- Ba2 Pd2 Zn15 (R-3m): DFT-r2SCAN states at the Fermi level 0.29 per eV per atom
- SrPdGaAl (R3m): DFT-r2SCAN states at the Fermi level 0.52 per eV per atom
- Mn1 Pt5 (C2/m): DFT-r2SCAN states at the Fermi level 1.07 per eV per atom
- Si2 Y3 (P4/mbm): DFT-r2SCAN states at the Fermi level 0.50 per eV per atom
- Al1 C1 Ga1 Y2 (P4/mmm): DFT-r2SCAN states at the Fermi level 0.22 per eV per atom
- Bi4 In1 S7 (Cm): r²SCAN+rVV10 states at the Fermi level 0.38 per eV per atom
- Al3 N2 Sr7 (Cmmm): DFT-r2SCAN states at the Fermi level 0.49 per eV per atom
- ErZn3 (Pnma): DFT-r2SCAN states at the Fermi level 0.40 per eV per atom
- AuZn2 (Cmcm): DFT-r2SCAN states at the Fermi level 0.25 per eV per atom
- B20 Ni21 Sn1 (Pm-3m): DFT-r2SCAN states at the Fermi level 0.49 per eV per atom
- Mg3 Ni1 Ru2 Sn3 (P-62m): DFT-r2SCAN states at the Fermi level 0.44 per eV per atom
- Ni1 Y5 (C2/m): DFT-r2SCAN states at the Fermi level 0.83 per eV per atom